Simulation summary

Compound	Symmetry	System	Functional	Result
Pd8SbTe2	C2/m	-	DFT (r2SCAN)	real dielectric function ε_1(633 nm) -4.7; ε″(633 nm) 17
film of cubic Mg2Si(111) on cubic Xe(111)	-	-	r2SCAN+rVV10 with HSE06 band edges	E_v(film) - E_v(substrate) 5.67 eV; E_c(film) - E_c(substrate) -0.765 eV
scandium hafnium tantalum nitride (Sc3Hf4TaN8)	R-3m	-	DFT (r2SCAN)	elastic modulus c11 499 GPa; elastic modulus c12 133 GPa; elastic modulus c13 154 GPa; elastic modulus c33 473 GPa; elastic modulus c44 199 GPa; elastic modulus c14 -27.1 GPa
hexagonal MnNiGe	P63/mmc	-	DFT (r2SCAN)	largest atomic magnetic moment 3.76 μB; μ_0M 0.00 T; magnitude of the spin polarization at the Fermi level 0.00 %; E(lowest non-FM order) − E(FM) -17 meV per magnetic atom
cesium rubidium protactinium sulfide (Cs2RbPa3S8)	P1	-	hybrid DFT (HSE06)	maximum absolute site-projected moment within Pa spheres 0.91 μB
BaSnS2	P21/c	(110) surface	DFT (r2SCAN)	γ_surf 0.33 J m-2
intermetallic Nb2Pt	I4/mcm	+0.8% (001) biaxial strain	DFT (r2SCAN)	lowest Γ-point phonon frequency excluding acoustic modes (imaginary reported as negative) 87.32 cm⁻¹
ordered Mg1.5Zn0.5Ag	P4/mmm	-	DFT (r2SCAN)	real dielectric function ε_1(633 nm) -31; ε″(633 nm) 20
magnesium nickel rhodium oxide (MgNiRhO4)	Imma	-	r2SCAN+U	μ_0M 0.16 T; spin polarization P at the Fermi energy 100 %
intermetallic CuAgAuZn2	Cmcm	-	DFT (r2SCAN)	average QTAIM charge of Cu 0.14 e; average QTAIM charge of Ag -0.17 e; average QTAIM charge of Au -0.74 e; average QTAIM charge of Zn 0.38 e
SrCa7Mn7TiO23	P1	-	r2SCAN+U	elastic modulus c45 4.1 GPa; elastic modulus c46 0.8 GPa; elastic modulus c56 0.0 GPa
C8H13CdCl2N5O4	P-1	-	r2SCAN+rVV10	cadmium 4d occupation number per atom 10; mean energy of the filled cadmium 4d states measured from the valence band edge -6.88 eV; carbon 2p occupation number per atom 2.3; mean energy of the filled carbon 2p states measured from the valence band edge -5.99 eV; oxygen 2p occupation number per atom 4.7; mean energy of the filled oxygen 2p states measured from the valence band edge -4.21 eV